{"formula": "Se in place of Si at the interface of SiO2 on Si(001), rough model", "case": "1.69×10¹⁴ per cm²", "xc": "HSE", "remark": "another sort of site lies lower; energies inside the oxide are probably several eV too high; a lone dopant may differ; an idealized interface; this method failed its lab check", "site energy w.r.t. the main interface site (substitutional, bulk-like Si) [eV]": 1.02, "E_rel (substitutional, Si atomic layer 2, main interface site = 0) [eV]": 0.00, "substitutional site energy on the O site at the interface, relative to the main interface site [eV]": -1.32, "E(Si site, bulk SiO₂) − E(main interface site) [eV]": 7.93}
{"formula": "Ga in place of Si at the interface of PtSi(110) on Si(111)", "case": "1.3×10¹⁴ per cm²", "xc": "r²SCAN", "remark": "an idealized interface; this method failed its lab check", "E(Si site, bulk PtSi) − E(main interface site) [eV]": 0.14}
{"formula": "Tl substituting for Ge or Si at the interface of Ge grown on Si₀.₂₅Ge₀.₇₅(001)", "case": "incorporated dose: 1.59x10^14 at/cm2", "xc": "HSE", "remark": "the alloy is an ordered stand-in", "E(Si site, bulk Si₀.₂₅Ge₀.₇₅) − E(main interface site) [eV]": 0.09, "ΔE vs. main interface site (Ge site, atomic layer 1 of Ge) [eV]": 0.02, "E_rel (substitutional, Ge atomic layer 2, main interface site = 0) [eV]": 0.00, "site energy w.r.t. the main interface site (substitutional, bulk-like Ge) [eV]": -0.01}
{"formula": "Ge in place of Si at the interface of SiO2 on Si(111), graded model", "case": "1.95×10¹⁴ per cm²", "xc": "HSE", "remark": "energies inside the oxide are probably several eV too high; an idealized interface; this method failed its lab check", "site energy w.r.t. the main interface site (substitutional, bulk-like Si) [eV]": 0.03, "solute energy relative to the main interface site (Si site, third atomic layer on the Si side) [eV]": 0.00, "E(Si site, bulk SiO₂) − E(main interface site) [eV]": 3.81}
{"formula": "substitutional C on the Ge site at the GaAs/Ge(001) interface", "case": "incorporated dose: 1.55x10^14 at/cm2", "xc": "r²SCAN", "site energy w.r.t. the main interface site (substitutional, bulk-like Ge) [eV]": 0.33, "substitutional impurity energy in the seventh atomic plane of germanium, referenced to the principal interface site [eV]": 0.33, "solute energy relative to the main interface site (Ge site, third atomic layer on the Ge side) [eV]": 0.37, "E_rel (substitutional, Ge atomic layer 2, main interface site = 0) [eV]": 0.00, "ΔE vs. main interface site (Ge site, atomic layer 1 of Ge) [eV]": 0.86}
{"formula": "Bi substituting for Si at the sevenfold-coordinated CoSi₂(001)/Si(001) interface", "case": "incorporated dose: 1.69x10^14 at/cm2", "xc": "r²SCAN", "remark": "the contact is strongly strained; an idealized interface; this method failed its lab check", "site energy w.r.t. the main interface site (substitutional, bulk-like Si) [eV]": 0.52, "substitutional impurity energy in the seventh atomic plane of silicon, referenced to the principal interface site [eV]": 0.39, "solute energy relative to the main interface site (Si site, third atomic layer on the Si side) [eV]": 0.00, "E_rel (substitutional, Si atomic layer 2, main interface site = 0) [eV]": 0.25, "ΔE vs. main interface site (Si site, atomic layer 1 of Si) [eV]": 0.50, "energy of an interstitial at the interface relative to the main interface site [eV]": 0.05}
{"formula": "Ga in place of Ge or Si at the interface of Si0.5Ge0.5 on Si(001)", "case": "1.69×10¹⁴ per cm²", "xc": "HSE", "remark": "the alloy is an ordered stand-in", "site energy w.r.t. the main interface site (substitutional, bulk-like Si) [eV]": 0.31, "relative energy (Ge site in the 2nd atomic layer of Si₀.₅Ge₀.₅ vs. main interface site) [eV]": 0.06, "relative energy (Si site in the 2nd atomic layer of Si₀.₅Ge₀.₅ vs. main interface site) [eV]": 0.00, "E(Si site, bulk Si₀.₅Ge₀.₅) − E(main interface site) [eV]": -0.06}
{"formula": "CoSi₂(001)/Si(001) contact with a half-monolayer Co interface layer and Pt dopant on the interfacial Co site", "case": "incorporated dose: 1.69x10^14 at/cm2", "xc": "r²SCAN", "remark": "the contact is strongly strained; an idealized interface; this method failed its lab check", "site energy w.r.t. the main interface site (substitutional, bulk-like Si) [eV]": 1.94, "ΔE vs. main interface site (Co site, CoSi₂ atomic layer 1) [eV]": 0.00, "E(Co site, CoSi₂ atomic layer 3) − E(main interface site) [eV]": 0.26, "E(Co site, bulk CoSi₂) − E(main interface site) [eV]": 0.17}
{"formula": "substitutional Se on the Ge site at the NiGe(101)/Ge(111) interface", "case": "incorporated dose: 1.79x10^14 at/cm2", "xc": "r²SCAN", "remark": "an idealized interface; this method failed its lab check", "site energy w.r.t. the main interface site (substitutional, bulk-like Ge) [eV]": 2.64, "energy at the substitutional site in the sixth Ge atomic layer relative to the main interface site [eV]": 2.52, "solute energy relative to the main interface site (Ge site, third atomic layer on the Ge side) [eV]": 2.03, "ΔE vs. main interface site (Ge site, atomic layer 1 of Ge) [eV]": 1.59, "substitutional site energy on the Ge site at the interface, relative to the main interface site [eV]": 0.48, "ΔE vs. main interface site (Ge site, NiGe atomic layer 1) [eV]": 0.00}
{"formula": "substitutional Be on the Ge site at the GaAs/Ge(001) interface", "case": "incorporated dose: 1.55x10^14 at/cm2", "xc": "r²SCAN", "site energy w.r.t. the main interface site (substitutional, bulk-like Ge) [eV]": 0.56, "substitutional impurity energy in the seventh atomic plane of germanium, referenced to the principal interface site [eV]": 0.57, "solute energy relative to the main interface site (Ge site, third atomic layer on the Ge side) [eV]": 0.69, "E_rel (substitutional, Ge atomic layer 2, main interface site = 0) [eV]": 0.71, "ΔE vs. main interface site (Ge site, atomic layer 1 of Ge) [eV]": 0.00}
{"formula": "Cl as an interstitial at the interface of Ge on Si(001)", "case": "1.69×10¹⁴ per cm²", "xc": "r²SCAN", "remark": "another sort of site may lie lower", "E(interstitial in Si interior) − E(main interface site) [eV]": 0.04, "energy of an interstitial at the interface relative to the main interface site [eV]": 0.00, "E(interstitial in Ge interior) − E(main interface site) [eV]": 0.93}
{"formula": "substitutional Sb on the Si site at the Sc₃Si₅(11-20)/Si(001) interface", "case": "incorporated dose: 1.12x10^14 at/cm2", "xc": "r²SCAN", "remark": "an idealized interface; this method failed its lab check", "E(Si site, bulk Sc₃Si₅) − E(main interface site) [eV]": 0.48}
{"formula": "As in place of Si at the interface of SiO2 on Si(001), graded model", "case": "1.69×10¹⁴ per cm²", "xc": "HSE", "remark": "a nearly equal site gives another shift; energies inside the oxide are probably several eV too high; an idealized interface; this method failed its lab check", "site energy w.r.t. the main interface site (substitutional, bulk-like Si) [eV]": 0.00, "E_rel (substitutional, Si atomic layer 2, main interface site = 0) [eV]": 0.00, "E(Si site, bulk SiO₂) − E(main interface site) [eV]": 6.33}